DFT results

Calculations on SrCa₂MgAg₄ (space group R3̄m) with DFT (r2SCAN) yield a strontium 4d density of states at the Fermi energy per eV per strontium atom of 0.85, a calcium 3d density of states at the Fermi energy per eV per calcium atom of 0.62 and a silver 4d density of states at the Fermi energy per eV per silver atom of 0.027.
With DFT (r2SCAN), we obtain for Ta₂Cu (space group I4/mmm) a tantalum 5d density of states at the Fermi energy per eV per tantalum atom of 0.82 and a copper 3d density of states at the Fermi energy per eV per copper atom of 0.11.
Calculations on Cu₈Zn (space group I4/mmm) with DFT (r2SCAN) yield a copper 3d density of states at the Fermi energy per eV per copper atom of 0.094 and a zinc 3d density of states at the Fermi energy per eV per zinc atom of 0.007.
Calculations on Sr₃Ga₅ (space group Cmcm) with DFT (r2SCAN) yield a strontium 4d density of states at the Fermi energy per eV per strontium atom of 0.24, a gallium 4s density of states at the Fermi energy per eV per gallium atom of 0.022 and a gallium 4p density of states at the Fermi energy per eV per gallium atom of 0.24.
Calculations on YMg4Pd2 (space group P42/mnm) with DFT (r2SCAN) yield an yttrium 4d density of states at the Fermi energy per eV per yttrium atom of 1.02 and a palladium 4d density of states at the Fermi energy per eV per palladium atom of 0.13.
With DFT (r2SCAN), we obtain for Mg₃Au₂Zn (space group P4/mmm) a gold 5d density of states at the Fermi energy per eV per gold atom of 0.044 and a zinc 3d density of states at the Fermi energy per eV per zinc atom of 0.004.
Calculations on Ba₃InTe₂O₉ (space group P3̄m1) with DFT (r2SCAN) yield a barium 5d density of states at the Fermi energy per eV per barium atom of 0.004, an indium 5s density of states at the Fermi energy per eV per indium atom of 0.11, an indium 5p density of states at the Fermi energy per eV per indium atom of 0.081, a tellurium 5s density of states at the Fermi energy per eV per tellurium atom of 0.36, a tellurium 5p density of states at the Fermi energy per eV per tellurium atom of 0.089 and an oxygen 2p density of states at the Fermi energy per eV per oxygen atom of 0.16.
With DFT (r2SCAN), we obtain for TiPd4Zn3 (space group I4/mmm) a titanium 3d density of states at the Fermi energy per eV per titanium atom of 0.94, a palladium 4d density of states at the Fermi energy per eV per palladium atom of 0.13 and a zinc 3d density of states at the Fermi energy per eV per zinc atom of 0.004.
Calculations on YbMn₆Ge₆ (space group Amm2) with DFT (r2SCAN) yield an ytterbium 5d density of states at the Fermi energy per eV per ytterbium atom of 0.32, an ytterbium 4f density of states at the Fermi energy per eV per ytterbium atom of 0.78, a manganese 3d density of states at the Fermi energy per eV per manganese atom of 0.46, a germanium 4s density of states at the Fermi energy per eV per germanium atom of 0.021 and a germanium 4p density of states at the Fermi energy per eV per germanium atom of 0.16.
Calculations on LaMnNi3Al (space group P-6m2) with DFT (r2SCAN) yield a lanthanum 5d density of states at the Fermi energy per eV per lanthanum atom of 0.45, a lanthanum 4f density of states at the Fermi energy per eV per lanthanum atom of 0.082, a manganese 3d density of states at the Fermi energy per eV per manganese atom of 0.43, a nickel 3d density of states at the Fermi energy per eV per nickel atom of 0.43 and an aluminum 3p density of states at the Fermi energy per eV per aluminum atom of 0.53.
With DFT (r2SCAN), we obtain for CaPt₂In₇ (space group I4/mmm) a calcium 3d density of states at the Fermi energy per eV per calcium atom of 0.33, a platinum 5d density of states at the Fermi energy per eV per platinum atom of 0.15, an indium 5s density of states at the Fermi energy per eV per indium atom of 0.056 and an indium 5p density of states at the Fermi energy per eV per indium atom of 0.26.
Calculations on SrPdPt₂ (space group R3̄m) with DFT (r2SCAN) yield a strontium 4d density of states at the Fermi energy per eV per strontium atom of 0.11, a palladium 4d density of states at the Fermi energy per eV per palladium atom of 0.72 and a platinum 5d density of states at the Fermi energy per eV per platinum atom of 0.73.
Calculations on ZrVSi (space group P4/nmm) with DFT (r2SCAN) yield a zirconium 4d density of states at the Fermi energy per eV per zirconium atom of 0.46, a vanadium 3d density of states at the Fermi energy per eV per vanadium atom of 0.72 and a silicon 3p density of states at the Fermi energy per eV per silicon atom of 0.057.
Calculations on Fe₃Pt (space group Fm3̄m) with DFT (r2SCAN) yield an iron 3d density of states at the Fermi energy per eV per iron atom of 0.52 and a platinum 5d density of states at the Fermi energy per eV per platinum atom of 0.31.
Calculations on Ca₃Pd₄Sb₄ (space group Immm) with DFT (r2SCAN) yield a calcium 3d density of states at the Fermi energy per eV per calcium atom of 0.23, a palladium 4d density of states at the Fermi energy per eV per palladium atom of 0.31, an antimony 5s density of states at the Fermi energy per eV per antimony atom of 0.022 and an antimony 5p density of states at the Fermi energy per eV per antimony atom of 0.44.
Calculations on Mg₂Pd₄AuBi (space group R3̄m) with DFT (r2SCAN) yield a palladium 4d density of states at the Fermi energy per eV per palladium atom of 0.25, a gold 5d density of states at the Fermi energy per eV per gold atom of 0.084, a bismuth 6s density of states at the Fermi energy per eV per bismuth atom of 0.074 and a bismuth 6p density of states at the Fermi energy per eV per bismuth atom of 0.63.